Q: What does DFT (LDA) give for Al5PSb4 (R3m)?
A: The unit-cell volume (hexagonal axes) is 798.2 Å³ and the number of formula units Z is 3.

Q: What does PET-MAD-S 1.6 (machine-learned potential) give for SiGe5N8 (Pm)?
A: The unit-cell volume is 167.5 Å³ and the number of formula units Z is 1.